Crystal & Space group & Theory & Remark & Total spin moment [μB per formula unit] \\
\hline
rhombohedral CuScS2 & R-3m, no. 166 & DFT (r2SCAN) & - & 0.00 \\
RuCo2Ag & P3m1 & LAK & another spin order may be lower & 5.05 \\
orthorhombic GaTaO4 (gallium tantalate) & Pnc2, no. 30 & hybrid DFT (HSE06) & - & 0.00 \\
rhombohedral SrBiMnFeO6 & R3, no. 146 & r²SCAN+U & - & 8.0 \\
ScMnPb & P4/nmm & r²SCAN+rVV10 & another spin order may be lower & 3.86 \\
triclinic Mo(OH)3 & P1, no. 1 & r²SCAN+rVV10 & - & 0.00 \\
cubic Ba3BiN & Pm-3m, no. 221 & DFT (r2SCAN) & - & 0.00 \\
MgCr4Se8 & R3m & DFT (PBE) & another spin order may be lower & 10.10 \\
rhombohedral LiLa2FeO6 & R-3, no. 148 & hybrid DFT (HSE06) & - & 0.00 \\
rhombohedral titanium trifluoride & R-3c, no. 167 & vdW-DF-cx & - & 1.0 \\
trigonal V2Sn3S7Se3 & P3m1, no. 156 & r²SCAN+D3(BJ) & another spin order may be lower & 2.05 \\
Rb2PtI4 & P4/mmm & r²SCAN+rVV10 & - & 0.00 \\
tetragonal Mn9Ag2Al5 & P4mm, no. 99 & DFT (r2SCAN) & the magnetic order is undecided & 9.46 \\
tetragonal MnCd3Se4 & P-42m, no. 111 & r²SCAN+rVV10 & - & 0.00 \\
Ni3InAs & P-6m2 & DFT (r2SCAN) & the magnetic order is undecided & 0.00 \\
orthorhombic Mg7Si2Sb2 & Cmm2, no. 35 & DFT (r2SCAN) & - & 0.00 \\